Simulation summary

According to HSE, Ba7Nb3O15 in P1 has an electronic permittivity of 3.96, a refractive index of 1.99, a birefringence of 0.088, a reflectance below the gap of 0.109 and an electronic polarisability of 49.4 Å³ per formula unit.